crystal & symmetry & system & method & remark & result \\
\hline
Sr5Pb3 & I4/mmm & - & PBEsol & - & formation enthalpy -0.38 eV/atom \\
intermetallic MgBe7 & P-6m2 & - & PET-OMAD-S (machine-learned potential) & doubtful: the cell and its end members may not have kept one structure & enthalpy of mixing ΔH_mix with respect to pure P63/mmc beryllium and P63/mmc magnesium 246.6 meV/atom \\
NiZr(BO3)2 & R-3 & - & PBE & - & calculated density 4.46 g/cm3; signed distance to the hull of all other phases (positive above) 60 meV/atom; E_coh 6.54 eV/atom \\
fluorite-type CoSi2 & Fm-3m & at 5 GPa & r²SCAN & - & frequency of the lowest Γ-point optical mode (negative values denote imaginary frequencies) 356.6 1/cm; electron-phonon coupling parameter 0.371; electronic mean free path ℓ at room temperature 11.87 nm \\